Simulation summary

| crystal | space group | method | remark | magnetic moment per formula unit [μB] |
|---|---|---|---|---|
| EuF2 | Fm-3m | vdW-DF-cx | - | 7.00 |
| CaSc3SiAs | P4/nmm | r2SCAN | the magnetic order is undecided | 1.39 |
| Ni3CuSe4 | P-4m2 | r2SCAN | - | 0.00 |
| MgCaSe2 | R-3m | r2SCAN+rVV10 | - | 0.00 |
| V3Ca2LiO9 | C2 | PBE+U | another spin order may be lower | 2.00 |
| Fe2Nb2O7 | Imm2 | r2SCAN+U | - | 0.00 |
| BiCrF6 | R-3 | r2SCAN+U | - | 3.00 |
| SnGaY2 | P21/m | r2SCAN | - | 0.00 |
| Cu2PtRh | R-3m | r2SCAN | - | 0.51 |
| Zn2Mg3Sc2 | Cmmm | r2SCAN | - | 0.00 |
| TaNF | C2 | r2SCAN | the magnetic order is undecided | 0.00 |
| B20 CoSi | - | optB88-vdW | - | 0.00 |
| Th(CN2)2 | I4/mmm | r2SCAN+D4 | - | 0.00 |
| CuNi | R-3m | LDA | - | 0.38 |
| TiCaOF4 | Cc | PBEsol | - | 0.00 |
| Mn2VS4 | Imma | r2SCAN | the magnetic order is undecided | 6.00 |